Simulation summary

Formula & Symmetry & System & Theory & Calculated band-gap energy [eV] \\
\hline
cubic cadmium peroxide & Pa-3 & - & r2SCAN & 1.90 \\
ScSn & Cmcm & non-spin-polarized & r2SCAN & 0.00 \\